First-principles data

crystal  space group  functional  result
In3IrNi2Y3  P-62m, #189  r2SCAN  zz component of the In electric-field-gradient tensor in its principal axis system -1.15 ×10²¹ V/m²; In quadrupolar coupling constant CQ (absolute value) 21.4 MHz; position of the highest-frequency peak in the indium NQR spectrum 3.57 MHz
AgLi2NpO6  C2/m, #12  r2SCAN  zz component of the Li electric-field-gradient tensor in its principal axis system 0.142 ×10²¹ V/m²; EFG asymmetry parameter η at the Li site 0.12; Li quadrupolar coupling constant CQ (absolute value) 0.138 MHz; position of the highest-frequency peak in the lithium NQR spectrum 0.069 MHz; zz component of the Ag electric-field-gradient tensor in its principal axis system 3.50 ×10²¹ V/m²; EFG asymmetry parameter η at the Ag site 0.95
MnFeCo2  P4/mmm  r2SCAN  zz component of the Mn electric-field-gradient tensor in its principal axis system 0.26 ×10²¹ V/m²; EFG asymmetry parameter η at the Mn site 0.00; Mn quadrupolar coupling constant CQ (absolute value) 2.04 MHz; position of the highest-frequency peak in the manganese NQR spectrum 0.611 MHz; zz component of the Fe electric-field-gradient tensor in its principal axis system -0.38 ×10²¹ V/m²; EFG asymmetry parameter η at the Fe site 0.00
Cu2Pd4Pt5  C2/m, #12  r2SCAN  zz component of the Cu electric-field-gradient tensor in its principal axis system 0.82 ×10²¹ V/m²; EFG asymmetry parameter η at the Cu site 0.18; Cu quadrupolar coupling constant CQ (absolute value) 4.34 MHz; position of the highest-frequency peak in the copper NQR spectrum 2.18 MHz